Simulation summary

SCAN+rVV10 predicts that CsRbLaRuO6 in No. 216 has a N(E) within ~0.2 eV of EF of 0.566 states/eV per atom. HSE03 gives Hf2TiSe3S3 in P1 (remark: doubtful) an electron effective mass m* of 0.57 m_0. GW (G0W0 from PBEsol) gives ScInAl2N4 in No. 156 a theoretical band gap Eg of 2.79 eV. r²SCAN+rVV10 predicts that WC(10-10) grown on PbSe(100) has a shortest interfacial contact distance of 1.97 Å and an interface dipole Δ of 1.10 eV. r²SCAN+SOC gives holes in AgAsSe3F6 in C2/m a peak relaxation-time-normalized power factor at room temperature of 6.1 ×10¹⁰ W/(m K² s), a peak relaxation-time-normalized power factor at 600 K of 12 ×10¹⁰ W/(m K² s) and a peak relaxation-time-normalized power factor at 900 K of 19 ×10¹⁰ W/(m K² s). r²SCAN gives Mn2Pt9Ag in No. 123 a Mn 3d electron count per atom (filled states) of 5.5, a mean energy of the filled manganese 3d states measured from the Fermi level of -2.91 eV, a Pt 5d electron count per atom (filled states) of 9.0, a mean energy of the filled platinum 5d states measured from the Fermi level of -3.34 eV, an Ag 4d electron count per atom (filled states) of 9.8 and a mean energy of the filled silver 4d states measured from the Fermi level of -4.52 eV. r²SCAN predicts that a 2D sheet of GeP (germanium phosphide) has an electron affinity χ of 4.42 eV. r²SCAN+rVV10 predicts that KCdAuS2 in P2/c has a mh* (5° from a*) of 0.69 m_0, a hole effective mass along [010] of 1.0 m_0 and an effective mass of holes at 5° to the c-axis of 1.8 m_0. HSE06 predicts that HgZnS2 in No. 8 has a theoretical band gap Eg of 1.52 eV. DD-RSH-CAM with spin-orbit coupling gives BaPbAl4O8 in No. 6 a theoretical band gap Eg of 6.53 eV. r²SCAN predicts that RbCrTe2O8 in No. 147 has a formation enthalpy of -1.39 eV/atom. r²SCAN+U predicts that CaMnTeO6 in P312 has a vibrational Helmholtz energy A_vib at 50 K of 76 meV/atom, a vibrational Helmholtz energy A_vib at 100 K of 75 meV/atom, a vibrational Helmholtz energy A_vib at 200 K of 68 meV/atom, a vibrational Helmholtz energy A_vib at 298 K of 54 meV/atom, a vibrational Helmholtz energy A_vib at 600 K of -21 meV/atom and a vibrational Helmholtz energy A_vib at 1000 K of -176 meV/atom. HSE06 predicts that Na vacancy in NaCa2Si3O8(OH) in P-1 (remark: further charges may be stable) has a (1-/0) charge transition level above the VBM of 0.91 eV and a (1-/0) charge transition level below the CBM of 5.85 eV. MACE-MPA-0 (machine-learned potential) gives Hf2CGe in R3m an elastic constant C44 of 85.13 GPa, a ν_VRH of 0.289, an aggregate compressional wave velocity VP of 4.776 km s⁻¹, a transverse sound velocity vt of the polycrystalline aggregate of 2.603 km s⁻¹ and a ΘD (elastic) of 343.1 K. r²SCAN predicts that YbCdTiSbO7 in No. 74 has a net magnetization of 0.09 Bohr magnetons per atom. r²SCAN+rVV10 predicts that chalcopyrite-type CuPN2 has a bulk modulus K of 227 GPa.